Calculated properties

At the HSE12s level, CoWF₆ (space group R3̄) shows a conventional cell volume (hexagonal axes, Z = 3) of 340.6 Å³ and a volume per atom of 14.19 Å³.

At the r2SCAN level, AlB₃As₄ (space group P4̄3m) shows a unit cell volume of 128.0 Å³ and a number of atoms in the cell of 8.